With HSE06, we obtain for orthorhombic Mn$_2$N in #58 (remark: another spin order may be lower) a net magnetic moment of 6.24 μB per formula unit.
With r2SCAN, we obtain for PrVO4 in P21/c (remark: 4f moments left out) a net moment per formula unit of 0.00 μB.
With r2SCAN, we obtain for Ti4Mn3Cu in Pmmm a net moment per formula unit of 3.11 μB.
Calculations on tetragonal CoRu$_2$Mn in #139 with PBEsol (remark: not the ground state) yield a net magnetic moment of 0.74 μB per formula unit.
With HSEsol, we obtain for orthorhombic Sc$_{24}$PtTe$_{12}$S$_{23}$ in #25 a magnetic moment per formula unit of 0.00 μB.
Calculations on Co4PtNi5 in C2/m with BEEF-vdW (remark: another spin order may be lower) yield a net moment per formula unit of 10.44 μB.
Calculations on Ti2CN4 in P-1 with r2SCAN+rVV10 yield a magnetic moment of 0.00 μB per formula unit.
With r2SCAN+rVV10, we obtain for Fe2B in C2/m (remark: another spin order may be lower) a total spin moment per formula unit of 4.59 μB.
With r2SCAN, we obtain for cubic Co$_4$VTa in #216 a total spin moment per formula unit of 6.85 μB.
Calculations on hexagonal BeBaGeO$_4$ in #173 with r2SCAN yield a magnetic moment of 0.00 μB/formula unit.
With PBEsol, we obtain for LaNiGa in P4/nmm a total magnetic moment per formula unit of 0.00 μB.
With PBEsol, we obtain for monoclinic Cu$_2$Au$_6$Ag$_2$Mn in #12 (remark: another spin order may be lower) a net moment of 4.10 μB/formula unit.
Calculations on cubic InPdMgSc in #216 with r2SCAN yield a net moment m per formula unit of 0.00 Bohr magnetons.
With r2SCAN, we obtain for monoclinic Ce$_6$N$_5$ in #12 a magnetic moment of 0.00 μB/formula unit.
Calculations on tetragonal MgKHF$_2$ in #123 with r2SCAN+rVV10 yield a net magnetic moment of 0.00 μB/formula unit.
With LAK, we obtain for trigonal CuNiRh in #156 a magnetic moment of 1.34 μB per formula unit.
With r2SCAN, we obtain for GdH2 in Fm-3m a net moment of 0.00 μB/formula unit.
Calculations on tetragonal NbOsO$_4$ in #88 with r2SCAN yield a magnetic moment per formula unit of 0.00 μB.
Calculations on orthorhombic Al$_2$CuLi in #65 with r2SCAN yield a magnetic moment of 0.00 μB per formula unit.
Calculations on monoclinic N$_2$S$_3$O$_2$ in #4 with r2SCAN+rVV10 yield a net moment of 0.00 μB/formula unit.
Calculations on monoclinic HgCu$_2$SiSe$_2$S$_2$ in #5 with r2SCAN yield a net magnetic moment of 0.00 μB/formula unit.
Calculations on tetragonal Zn$_2$CuF$_6$ in #136 with r2SCAN yield a magnetic moment of 0.00 μB/formula unit.
Calculations on Mn4Fe2Si3Ge3 in Imm2 with HSE06 (remark: another spin order may be lower) yield a total spin moment per formula unit of 18.26 μB.
Calculations on Fe9Co2Pd in P4/mmm with HSEsol (remark: another spin order may be lower) yield a magnetic moment of 29.83 μB per formula unit.